{"compound": "AuCuF4", "space_group": "C2/m, no. 12", "method": "vdW-DF2", "magnetization M [μB/atom]": 0.02}
{"compound": "Lu4PuN5", "space_group": "I4/mmm", "method": "r²SCAN", "magnetization M [μB/atom]": 0.00}
{"compound": "Ga3AuNb12", "space_group": "Pmmm, no. 47", "method": "r²SCAN", "magnetization M [μB/atom]": 0.06}
{"compound": "V6PdSn", "space_group": "Pm-3", "method": "r²SCAN", "magnetization M [μB/atom]": 0.00}
{"compound": "Lu2MnTiO6", "space_group": "P21/c", "method": "r²SCAN+U", "magnetization M [μB/atom]": 0.00}
{"compound": "Fe6HfGe4Si2", "space_group": "P6/mmm, no. 191", "method": "r²SCAN", "magnetization M [μB/atom]": 0.00}
{"compound": "Al3Cr4Sc2C3", "space_group": "C2/c, no. 15", "method": "r²SCAN", "magnetization M [μB/atom]": 0.00}
{"compound": "VNi", "space_group": "Pm-3m, no. 221", "method": "optB88-vdW+SOC", "magnetization M [μB/atom]": 0.64}
{"compound": "MgSi2P2Cl2", "space_group": "R-3m, no. 166", "method": "r²SCAN+rVV10", "magnetization M [μB/atom]": 0.00}
{"compound": "Zr2SnS6", "space_group": "P3m1", "method": "r²SCAN+rVV10", "magnetization M [μB/atom]": 0.00}
{"compound": "ZnBeSi2N4", "space_group": "P21", "method": "HSE", "magnetization M [μB/atom]": 0.00}
{"compound": "VCuAgO4", "space_group": "Pnma, no. 62", "method": "r²SCAN", "magnetization M [μB/atom]": 0.00}
{"compound": "LiGdNiSn", "space_group": "F-43m", "method": "r²SCAN", "magnetization M [μB/atom]": 0.00}
{"compound": "K3SbCl7", "space_group": "Cm, no. 8", "method": "r²SCAN+rVV10", "magnetization M [μB/atom]": 0.00}
{"compound": "AuMnSc2C", "space_group": "P4/mmm, no. 123", "system": "under 4 GPa", "method": "MS-PBEl", "remark": "not the ground state", "magnetization M [μB/atom]": 0.60}
{"compound": "inverse Heusler GaMnFe2", "method": "r²SCAN", "magnetization M [μB/atom]": 2.05}